Computed values

Compound, Symmetry, Case, Functional, Remark, Result
TiBeRbS3, Cmcm, -, hybrid DFT (HSE06), -, calculated energy band gap 1.59 eV
silicon diphosphate, P63/m, "(0001) biaxial strain, ε = -1%", revTPSS, -, calculated energy band gap 6.29 eV
cubic boron monoarsenide, -, -, mBJ, -, me* 0.31 m_0
Eu2H3I, P-3m1, -, mTASK, -, maximum site-projected spin moment 6.751 μB
V2Ti3N5, P63/mmc, "double counting: following, bands: pbesol, kelvin: 600", PBEsol+DMFT at 600 K, -, "proportion of states on the magnetic ions at the poorer edge of the DMFT band gap, defined as 0 if the gap is absent or set by a broad band 0.00 %"
MgZnIn, -, "(11-20) film, about 9 Å thick", DFT (PBEsol), -, WF 4.14 eV
ZnMoNbTi, P4mm, -, PET-OMat-S (machine-learned potential), -, cell volume per atom 16.3 Å³ per atom
Co3Mo4, Cmmm, "neutral cobalt-on-molybdenum antisite defect (14-fold site), 28-site supercell", DFT (r2SCAN), -, DOS near EF (about ±0.4 eV) 1.004 states/eV per atom; spin polarisation of the electronic states near the Fermi level -17.03 %; net μ_spin per cell 21.62 μB; maximum site-projected spin moment 1.778 μB
NaSrRhH6, F-43m, -, DFT (r2SCAN), -, one-dimensional rms displacement of Na atoms at 0 K 0.074 Å; one-dimensional rms displacement of Sr atoms at 0 K 0.043 Å; one-dimensional rms displacement of Rh atoms at 0 K 0.039 Å; one-dimensional rms displacement of H atoms at 0 K 0.143 Å
Li3NiIr5Zn, Cm, -, "r²SCAN, from the Fermi surface", -, mean intraband plasma frequency 4.13 eV
Cs2B12Br12, R-3, -, r²SCAN+rVV10, -, in-plane (ab) hole effective mass 17 m_0; effective hole mass along the crystallographic c axis 31 m_0
Cs5P2Br2, Cmce, -, r²SCAN+rVV10, -, E_above_hull 20 meV/atom; cohesive energy 2.74 eV/atom; D_calc 4.05 g/cm3
C6H4Ag2N2O5, P21/c, -, r²SCAN+rVV10, -, Bader partial charge averaged over Ag sites 0.67 e; Bader partial charge averaged over C sites 0.97 e; Bader partial charge averaged over O sites -1.23 e; Bader partial charge averaged over N sites -1.27 e; Bader partial charge averaged over H sites 0.39 e
ScSb3Se4Te2, -, "nanosheet, uniaxial ΔL/L0 = +1% along the in-plane direction orthogonal to a shortest lattice vector", hybrid DFT (HSE06), -, "calculated direct gap Eg,dir 1.650 eV"
Ir2MnTa, I-4m2, -, DFT-LDA, not the ground state, net magnetization 0.58 μB per atom
Tl4SrBaO4, P2/m, -, rVV10, -, Voigt–Reuss–Hill shear modulus 18.04 GPa; modulus of elasticity (Hill average) 46.96 GPa; Hill-averaged Poisson ratio 0.301; vL (polycrystal) 2.772 km s⁻¹; polycrystalline shear wave velocity 1.478 km s⁻¹
USn2Se4, Pbam, -, r²SCAN+rVV10, -, ΔEf -0.89 eV/atom
PtPd4Zr2, C2/m, -, DFT (r2SCAN), -, R(450 nm) 49 %; R(550 nm) 47 %; R(633 nm) 47 %; R(650 nm) 48 %
HfCrCN, I-4m2, -, DFT (r2SCAN), -, DOS near EF (about ±0.4 eV) 0.241 states/eV per atom; spin polarisation of the electronic states near the Fermi level 41.88 %; maximum site-projected spin moment 2.559 μB
AgNdSrS3, C2/m, -, hybrid DFT (HSE06), 4f levels left out, calculated energy band gap 1.72 eV
amorphous Si55B23Al22 oxide, -, -, r²SCAN with HSE06's shift, a learned potential made the glass, calculated E_Tauc 7.257 eV; index of refraction at 633 nm 1.483
CoZn6, Fm-3m, -, DFT (r2SCAN), -, dNN(Co–Zn) 2.60 Å; smallest zinc–zinc separation d_min 2.60 Å
SnInZn2Ba, I-4m2, in the BaAu2InSn lattice, hybrid DFT (HSE06), -, calculated energy band gap 0.00 eV
strontium lanthanum gallate, I4mm, "(1 0 0)-oriented surface, slab thickness = 3.8 Å", DFT (PBEsol), -, E_vac − E_VBM 4.65 eV